Computed values

Q: What does r2SCAN give for La5N4F(001) (space group Immm) (terminated by a half layer of LaF over N)?
A: The direction-averaged surface stress (tensile positive) is 0.7 N/m.

Task: estimate the r2SCAN result for the (001) surface of LuCu2 (space group Imma) (ending in 2 Cu over Lu).
Answer: direction-averaged surface stress (tensile positive) 0.9 N/m

Task: estimate the r²SCAN+rVV10 result for BiAu2Sr2(041) (space group Cmmm) (terminated by Au over Sr2Bi).
Answer: direction-averaged surface stress (tensile positive) 0.7 N/m

Task: estimate the r2SCAN result for Ti5CaO11(010) (space group Pnma) (terminated by O over O and Ti2O).
Answer: direction-averaged surface stress (tensile positive) 3.9 N/m

Task: estimate the r2SCAN result for PdZr2H2(101) (space group I4/mmm) (terminated by a half layer of Pd over H).
Answer: direction-averaged surface stress (tensile positive) 2.4 N/m

Q: What does r2SCAN give for PtNp(110) (space group Cmcm) (terminated by Np over Pt)?
A: The direction-averaged surface stress (tensile positive) is 1.4 N/m.

Q: What does r2SCAN give for PtCo4(121) (space group I4/m) (terminated by PtCo4 over PtCo4)?
A: The direction-averaged surface stress (tensile positive) is 2.5 N/m.

Task: estimate the r²SCAN+rVV10 result for lead selenide(001) (space group Cmcm) (terminated by PbSe over PbSe).
Answer: direction-averaged surface stress (tensile positive) 0.4 N/m